We ran HSE06 on Co<sub>2</sub>Al<sub>3</sub> (space group No. 166) (remark: another spin order may be lower) and found that its magnetic moment per formula unit is 3.25 μB.

We ran r²SCAN on Ge(TeO<sub>3</sub>)<sub>2</sub> (space group No. 14) and found that its magnetic moment per formula unit is 0.00 μB.

When K<sub>3</sub>W<sub>4</sub>O<sub>12</sub> (space group No. 229) is calculated with r²SCAN, the total magnetic moment is 0.00 μB per formula unit.

When SrAu<sub>2</sub>In<sub>2</sub> (space group No. 62) is calculated with r²SCAN, the total spin moment is 0.00 μB/formula unit.

We ran optB86b-vdW on tantalum triselenide (space group No. 11) and found that its total spin moment is 0.00 μB per formula unit.

When MgPt<sub>2</sub>Ga<sub>2</sub> (space group No. 164) is calculated with HSE06, the net moment is 0.00 μB per formula unit.

We ran r²SCAN on Cs<sub>2</sub>Hf<sub>2</sub>O<sub>5</sub> (space group No. 12) and found that its total magnetic moment is 0.00 μB per formula unit.

When MnCoPd3Ni3 (space group P-4m2) is calculated with r²SCAN (remark: another spin order may be lower), the total magnetic moment per formula unit is 9.23 μB.

When Pr<sub>2</sub>Ti<sub>2</sub>O<sub>5</sub>S<sub>2</sub> (space group No. 139) is calculated with r²SCAN (remark: 4f moments left out), the magnetic moment is 0.00 μB per formula unit.

When Cs4(CN)I3 (space group Cm) is calculated with r²SCAN, the net magnetic moment is 0.00 μB per formula unit.

When Mg2FeNbO6 (space group P21/m) is calculated with PBE+U, the net moment per formula unit is 0.00 μB.

When SrAs<sub>2</sub>O<sub>6</sub> (space group No. 162) is calculated with r2SCAN+rVV10, the magnetic moment per formula unit is 0.00 μB.

When Cs<sub>2</sub>RhPdH<sub>6</sub> (space group No. 225) is calculated with r²SCAN, the net magnetic moment is 0.00 μB per formula unit.

We ran optB86b-vdW on Zr<sub>2</sub>MoTe<sub>2</sub> (space group No. 139) and found that its net moment is 0.00 μB/formula unit.

We ran r2SCAN+rVV10 on GeSi<sub>2</sub>S<sub>6</sub> (space group No. 122) and found that its magnetic moment is 0.00 μB/formula unit.

When NaIrS<sub>2</sub> (space group No. 166) is calculated with r2SCAN+rVV10, the net moment per formula unit is 0.00 μB.

When HgO (space group R-3) is calculated with r2SCAN+rVV10, the magnetic moment is 0.00 μB per formula unit.

When LiTi2Ir3 (space group P-3m1) is calculated with r²SCAN, the net magnetic moment per formula unit is 0.00 μB.

When BaCoNiF6 (space group Cc) is calculated with PBE+U (remark: another spin order may be lower), the net moment is 1.00 μB per formula unit.

We ran r²SCAN on RuNi<sub>4</sub>Ag<sub>3</sub> (space group No. 1) (remark: another spin order may be lower) and found that its net moment per formula unit is 4.52 μB.

We ran r2SCANh on AgMgVO4 (space group Pnma) and found that its total spin moment per formula unit is 0.00 μB.

We ran SCAN+rVV10 on FePt<sub>4</sub>AgGa<sub>2</sub> (space group No. 123) (remark: not the ground state) and found that its magnetic moment is 3.72 μB per formula unit.

We ran r²SCAN on MnPt<sub>5</sub>Ni<sub>6</sub> (space group No. 65) and found that its net moment is 10.59 μB per formula unit.

We ran r²SCAN on LaMgZn<sub>2</sub> (space group No. 225) and found that its total spin moment is 0.00 μB/formula unit.